Simulation summary

Compound	Symmetry	System	Functional	Seebeck coefficient at 300 K (doping 1e+18 per cm³) [μV/K]	Seebeck coefficient at 300 K (doping 1e+19 per cm³) [μV/K]	Seebeck coefficient at 300 K (doping 1e+20 per cm³) [μV/K]	Seebeck coefficient at 300 K (doping 1e+21 per cm³) [μV/K]
AlMnSi	I4mm	conduction electrons	HSE06 + spin-orbit coupling	-606	-409	-228	-99